Calculated properties

* Sn17Ge2 (space group P1), temperature: 300: Boltzmann equation in PET-MAD, on a structure that the potential relaxed and DFT didn't coherence fraction κC/κL at 300 K (MLIP, BTE) 18.67 %, proportion of heat-carrying phonon scattering due to 4-phonon interactions at 300 K (Peierls-Boltzmann equation, machine-learning force field) 17.8 %, phonon mean free path at which the normalized cumulative κL reaches 0.5 (BTE with an MLFF, T = 300 K) 19.4 nm, aa component of the lattice thermal conductivity tensor at 300 K (phonon Boltzmann equation, ML interatomic potential) 0.67 W m-1 K-1, lattice thermal conductivity κb at 300 K from BTE calculations with an ML potential 0.58 W m-1 K-1, c-axis phonon thermal conductivity κph at T = 300 K (Boltzmann transport equation, MLFF) 0.64 W m-1 K-1
* Pb2Mn3O8 (space group C2/m), temperature: 300: Boltzmann equation in PET-OMat, on a structure that the potential relaxed and DFT didn't coherence fraction κC/κL at 300 K (MLIP, BTE) 4.70 %, proportion of heat-carrying phonon scattering due to 4-phonon interactions at 300 K (Peierls-Boltzmann equation, machine-learning force field) 4.2 %, phonon mean free path at which the normalized cumulative κL reaches 0.5 (BTE with an MLFF, T = 300 K) 21.2 nm, aa component of the lattice thermal conductivity tensor at 300 K (phonon Boltzmann equation, ML interatomic potential) 2.31 W m-1 K-1, lattice thermal conductivity κb at 300 K from BTE calculations with an ML potential 5.51 W m-1 K-1, c-axis phonon thermal conductivity κph at T = 300 K (Boltzmann transport equation, MLFF) 7.78 W m-1 K-1
* β-NaFeO2-type magnesium silicon nitride, temperature: 300, grain: 1000: Boltzmann equation in PET-MAD, on a structure that the potential relaxed and DFT didn't coherence fraction κC/κL at 300 K (MLIP, BTE) 0.66 %, proportion of heat-carrying phonon scattering due to 4-phonon interactions at 300 K (Peierls-Boltzmann equation, machine-learning force field) 2.5 %, phonon mean free path at which the normalized cumulative κL reaches 0.5 (BTE with an MLFF, T = 300 K) 187.9 nm, aa component of the lattice thermal conductivity tensor at 300 K (phonon Boltzmann equation, ML interatomic potential) 47.38 W m-1 K-1, lattice thermal conductivity κb at 300 K from BTE calculations with an ML potential 51.23 W m-1 K-1, c-axis phonon thermal conductivity κph at T = 300 K (Boltzmann transport equation, MLFF) 51.76 W m-1 K-1; vs lab value: thermal conductivity = 21.9 W/(m K) (ceramic)
* zinc-blende cadmium monosulfide, temperature: 300: Boltzmann equation in PET-MAD, on a structure that the potential relaxed and DFT didn't coherence fraction κC/κL at 300 K (MLIP, BTE) 1.32 %, proportion of heat-carrying phonon scattering due to 4-phonon interactions at 300 K (Peierls-Boltzmann equation, machine-learning force field) 42.2 %, phonon mean free path at which the normalized cumulative κL reaches 0.5 (BTE with an MLFF, T = 300 K) 153.3 nm, aa component of the lattice thermal conductivity tensor at 300 K (phonon Boltzmann equation, ML interatomic potential) 13.81 W m-1 K-1, lattice thermal conductivity κb at 300 K from BTE calculations with an ML potential 13.81 W m-1 K-1, c-axis phonon thermal conductivity κph at T = 300 K (Boltzmann transport equation, MLFF) 13.81 W m-1 K-1; vs lab value: CdS (greenockite, P63mc): thermal conductivity = 14 W/(m K) (in the basal plane); CdS (phase not stated): thermal conductivity = 20 W/(m K) (along c, 300 K, impurities at least 1e16 cm-3)
* silver manganese oxide (AgMnO2) (space group C2/m), temperature: 300, grain: 50: Boltzmann equation in PET-OMat, on a structure that the potential relaxed and DFT didn't coherence fraction κC/κL at 300 K (MLIP, BTE) 0.58 %, proportion of heat-carrying phonon scattering due to 4-phonon interactions at 300 K (Peierls-Boltzmann equation, machine-learning force field) 11.5 %, phonon mean free path at which the normalized cumulative κL reaches 0.5 (BTE with an MLFF, T = 300 K) 53.4 nm, aa component of the lattice thermal conductivity tensor at 300 K (phonon Boltzmann equation, ML interatomic potential) 9.02 W m-1 K-1, lattice thermal conductivity κb at 300 K from BTE calculations with an ML potential 29.01 W m-1 K-1, c-axis phonon thermal conductivity κph at T = 300 K (Boltzmann transport equation, MLFF) 23.81 W m-1 K-1
* La3Sc2Al3O12 (space group Ia-3d), temperature: 300: Boltzmann equation in PET-MAD, on a structure that the potential relaxed and DFT didn't coherence fraction κC/κL at 300 K (MLIP, BTE) 10.98 %, proportion of heat-carrying phonon scattering due to 4-phonon interactions at 300 K (Peierls-Boltzmann equation, machine-learning force field) 2.5 %, phonon mean free path at which the normalized cumulative κL reaches 0.5 (BTE with an MLFF, T = 300 K) 260.2 nm, aa component of the lattice thermal conductivity tensor at 300 K (phonon Boltzmann equation, ML interatomic potential) 7.70 W m-1 K-1, lattice thermal conductivity κb at 300 K from BTE calculations with an ML potential 7.70 W m-1 K-1, c-axis phonon thermal conductivity κph at T = 300 K (Boltzmann transport equation, MLFF) 7.70 W m-1 K-1
* Cu6ThO8 (space group Fm-3m), temperature: 300, grain: 50: Boltzmann equation in PET-MAD, on a structure that the potential relaxed and DFT didn't coherence fraction κC/κL at 300 K (MLIP, BTE) 2.93 %, proportion of heat-carrying phonon scattering due to 4-phonon interactions at 300 K (Peierls-Boltzmann equation, machine-learning force field) 4.6 %, phonon mean free path at which the normalized cumulative κL reaches 0.5 (BTE with an MLFF, T = 300 K) 59.8 nm, aa component of the lattice thermal conductivity tensor at 300 K (phonon Boltzmann equation, ML interatomic potential) 9.76 W m-1 K-1, lattice thermal conductivity κb at 300 K from BTE calculations with an ML potential 9.76 W m-1 K-1, c-axis phonon thermal conductivity κph at T = 300 K (Boltzmann transport equation, MLFF) 9.76 W m-1 K-1
* CdSbP (space group P41), temperature: 300: Boltzmann equation in PET-MAD, on a structure that the potential relaxed and DFT didn't coherence fraction κC/κL at 300 K (MLIP, BTE) 3.52 %, proportion of heat-carrying phonon scattering due to 4-phonon interactions at 300 K (Peierls-Boltzmann equation, machine-learning force field) 8.8 %, phonon mean free path at which the normalized cumulative κL reaches 0.5 (BTE with an MLFF, T = 300 K) 69.3 nm, aa component of the lattice thermal conductivity tensor at 300 K (phonon Boltzmann equation, ML interatomic potential) 1.83 W m-1 K-1, lattice thermal conductivity κb at 300 K from BTE calculations with an ML potential 1.83 W m-1 K-1, c-axis phonon thermal conductivity κph at T = 300 K (Boltzmann transport equation, MLFF) 1.89 W m-1 K-1
* thorium hafnium nitride (ThHf2N4) (space group Pnma), temperature: 300: Boltzmann equation in PET-MAD, on a structure that the potential relaxed and DFT didn't coherence fraction κC/κL at 300 K (MLIP, BTE) 7.08 %, proportion of heat-carrying phonon scattering due to 4-phonon interactions at 300 K (Peierls-Boltzmann equation, machine-learning force field) 4.6 %, phonon mean free path at which the normalized cumulative κL reaches 0.5 (BTE with an MLFF, T = 300 K) 20.2 nm, aa component of the lattice thermal conductivity tensor at 300 K (phonon Boltzmann equation, ML interatomic potential) 4.87 W m-1 K-1, lattice thermal conductivity κb at 300 K from BTE calculations with an ML potential 10.35 W m-1 K-1, c-axis phonon thermal conductivity κph at T = 300 K (Boltzmann transport equation, MLFF) 4.66 W m-1 K-1
* copper monoxide (CuO) (space group P4/mbm), temperature: 300: Boltzmann equation in PET-OMat, on a structure that the potential relaxed and DFT didn't coherence fraction κC/κL at 300 K (MLIP, BTE) 2.97 %, proportion of heat-carrying phonon scattering due to 4-phonon interactions at 300 K (Peierls-Boltzmann equation, machine-learning force field) 7.9 %, phonon mean free path at which the normalized cumulative κL reaches 0.5 (BTE with an MLFF, T = 300 K) 25.9 nm, aa component of the lattice thermal conductivity tensor at 300 K (phonon Boltzmann equation, ML interatomic potential) 9.11 W m-1 K-1, lattice thermal conductivity κb at 300 K from BTE calculations with an ML potential 9.11 W m-1 K-1, c-axis phonon thermal conductivity κph at T = 300 K (Boltzmann transport equation, MLFF) 19.86 W m-1 K-1; vs lab value: CuO (C2/c): thermal conductivity = 17.6 W/(m K) (300 K), thermal conductivity = 17.7 W/(m K) (ceramic, 311 K, bulk density 6.76 g/cm3)